## orthorhombic SrAl2Te4 [Fddd]
the study of doping limits (r²SCAN+rVV10, against HSE06's band edges) results
p-type doping limit above the valence-band top: 0.01 eV
n-type doping limit below the conduction-band bottom: 0.32 eV
higher doping limit: 0.32 eV